With r²SCAN, we obtain for HfTa₄W (C2/m) a σ_abs/V for a small spherical nanoparticle in water at λ = 400–700 nm of 16 μm²/μm³ and a σ_abs/V for a small spherical nanoparticle in water at λ = 700–1350 nm of 4.6 μm²/μm³.
Calculations on Sn₂SiS₄ (P2₁/m) with r²SCAN+rVV10 yield a density-of-states mass of conduction electrons of 1.1 m₀, an effective density of states for electrons at room temperature of 2.9e+19 cm⁻³, an energy separation to the next conduction band of 0.58 eV, a hole effective mass of 0.60 m₀, a hole DOS effective mass of 0.94 m₀ and an effective density of states at the valence band edge at room temperature of 2.3e+19 cm⁻³.
With r²SCAN + spin-orbit coupling, we obtain for n-type carriers in Ca₂Ge₃O₈ (C2/m) a max. power factor/τ (T = 300 K) of 2.7 ×10¹⁰ W/(m K² s), a max. power factor/τ (T = 600 K) of 7.4 ×10¹⁰ W/(m K² s) and a max. power factor/τ (T = 900 K) of 13 ×10¹⁰ W/(m K² s).
Calculations on CaLa₃Bi₄ (Pm3̄m) with r²SCAN+rVV10 yield a real relative permittivity (n² − k²) at 633 nm of 6.6 and an imaginary part of the dielectric function at 633 nm of 7.8.